TiAl3(101)/InSb(110) stack by r2SCAN+rVV10 (remark: this method failed a lab check: work of separation) -> work of interfacial separation 1.70 J/m^2
RuSi(110)/GaP(110) stack by r2SCAN+rVV10 -> work of interfacial separation 1.89 J/m^2, shortest nearest-neighbour distance across the interface 2.29 angstrom, interface dipole potential step ΔV 0.75 eV
NdSb(100)/Sr3BiN(100) stack by r2SCAN+rVV10 (remark: this method failed a lab check: work of separation) -> work of interfacial separation 1.01 J/m^2
Pm-3m ScF3(110) on Pm-3m SrTiO3(110), fit 2 by r2SCAN+rVV10 -> work of interfacial separation 2.17 J/m^2, shortest nearest-neighbour distance across the interface 1.96 angstrom, interface dipole potential step ΔV 1.14 eV
Bi(0001)/TiB2(0001) stack by r2SCAN+rVV10 -> work of interfacial separation 2.19 J/m^2, shortest nearest-neighbour distance across the interface 2.77 angstrom, contact potential difference -0.74 eV
Ti3B4(001)/Ti(0001) stack by r2SCAN+rVV10 -> work of interfacial separation 3.62 J/m^2, shortest nearest-neighbour distance across the interface 2.64 angstrom, contact potential difference -0.983 eV
Ti2AlN(0001)/Y2O3(110) stack by r2SCAN+rVV10 (remark: this method failed a lab check: work of separation) -> work of interfacial separation 1.86 J/m^2
In2Si2O7(010)/Si(111) stack, coincidence cell 3 by r2SCAN+rVV10 -> work of interfacial separation 2.41 J/m^2, shortest nearest-neighbour distance across the interface 1.68 angstrom, interface dipole potential step ΔV -1.15 eV
MoC(11-20)/BiGaO3(001) stack by r2SCAN+rVV10 (remark: this method failed a lab check: work of separation) -> work of interfacial separation 2.21 J/m^2
BeO(10-10)/LiI(100) stack by r2SCAN+rVV10 -> work of interfacial separation 0.653 J/m^2, shortest nearest-neighbour distance across the interface 2.05 angstrom, interface dipole potential step ΔV -0.470 eV
TlAgTe(001)/InP(111)B stack by r2SCAN+rVV10 -> work of interfacial separation 0.724 J/m^2, shortest nearest-neighbour distance across the interface 2.41 angstrom, interface dipole potential step ΔV -0.611 eV
ZrB12(100)/Ti2AlC(0001) stack, coincidence cell 2 by r2SCAN+rVV10 -> work of interfacial separation 5.14 J/m^2, shortest nearest-neighbour distance across the interface 2.10 angstrom, contact potential difference -0.0254 eV
PbSe(100)/MgSe(100) stack by r2SCAN+rVV10 -> work of interfacial separation 0.383 J/m^2, shortest nearest-neighbour distance across the interface 2.87 angstrom, interface dipole potential step ΔV -0.113 eV
PrH2(110)/HfSi2(021) stack by r2SCAN+rVV10 -> work of interfacial separation 1.43 J/m^2, shortest nearest-neighbour distance across the interface 2.50 angstrom, contact potential difference -2.97 eV
AcOCl(001)/Sr3Sn2O7(100) stack by r2SCAN+rVV10 -> work of interfacial separation 0.506 J/m^2, shortest nearest-neighbour distance across the interface 2.93 angstrom, interface dipole potential step ΔV 0.614 eV
cubic La(110)/TaB2(10-11) stack by r2SCAN+rVV10 -> work of interfacial separation 2.75 J/m^2, shortest nearest-neighbour distance across the interface 2.70 angstrom, contact potential difference -1.58 eV
CaTiSiO5(100)/CaCd2Sb2(01-11) stack, coincidence cell 2 by r2SCAN+rVV10 -> work of interfacial separation 0.612 J/m^2, shortest nearest-neighbour distance across the interface 2.23 angstrom, interface dipole potential step ΔV -0.702 eV
cubic PbTiO3(100)/AlAs(100) stack by r2SCAN+rVV10 -> work of interfacial separation 1.80 J/m^2, shortest nearest-neighbour distance across the interface 1.82 angstrom, interface dipole potential step ΔV -1.56 eV
Pm-3m CuAu3(110) on F-43m CdS(110) by r2SCAN+rVV10 (remark: this method failed a lab check: work of separation) -> work of interfacial separation 1.39 J/m^2
KF(100)/Ca2Ga2O5(110) stack by r2SCAN+rVV10 -> work of interfacial separation 0.702 J/m^2, shortest nearest-neighbour distance across the interface 1.89 angstrom, interface dipole potential step ΔV -1.45 eV
Ru(0001)/SrO2(001) stack by r2SCAN+rVV10 (remark: this method failed a lab check: work of separation) -> work of interfacial separation 3.44 J/m^2
IrSi(011)/Ru(0001) stack by r2SCAN+rVV10 -> work of interfacial separation 4.06 J/m^2, shortest nearest-neighbour distance across the interface 2.27 angstrom, contact potential difference -0.212 eV
La(001) on YB2(10−11) (aluminium diboride structure) by r2SCAN+rVV10 -> work of separation (WoS) 2.23 J/m^2, work of adhesion (capped at twice the metal surface energy) 1.68 J/m^2, contact angle 0 degrees, interface distance d_int 2.36 angstrom
2L-Ca2CuO2Br2 by r2SCAN+rVV10 -> interlayer separation energy 0.280 J/m^2, ks 26.6 GPa/nm, van der Waals gap (nucleus to nucleus) 2.72 angstrom